Calculated properties

Formula; Symmetry; System; Functional; Highest principal refractive index n_max (λ → ∞); E_0 (Wemple-DiDomenico model) [eV]
wolframite InTaO4; P2/c; gap: G0W0; r²SCAN with the gap of G0W0 from r²SCAN, with independent particles; 2.06; 9.8